First-principles data

According to DFT (r2SCAN), stannite-type HgCu2GeS4 has an elastic constant (C11) of 103 GPa, an elastic constant (C12) of 66.7 GPa, an elastic constant (C13) of 64.1 GPa, an elastic constant (C33) of 95.8 GPa, an elastic constant (C44) of 38.6 GPa and an elastic constant (C66) of 44.7 GPa.